HfCu in P4/nmm, no spin / GGA-PBE / volumetric mass density: 11.77 g cm⁻³ / energy of cohesion: 5.13 eV atom⁻¹ / total density of states (TDOS) at E$_{F}$: 0.58 per eV per atom
Fe2Mo2O9 in Immm / r²SCAN+U / volumetric mass density: 2.52 g cm⁻³
tetragonal LiGeBO$_{4}$ in I$\bar{4}$, no. 82 / r²SCAN+U / volumetric mass density: 3.67 g cm⁻³ / formation energy with respect to competing phases: -15 meV/atom
Li4FePd5 in P4/mmm / r²SCAN / volumetric mass density: 7.75 g cm⁻³ / formation energy with respect to competing phases: 37 meV/atom / energy of cohesion: 3.48 eV atom⁻¹ / total density of states (TDOS) at E$_{F}$: 0.35 per eV per atom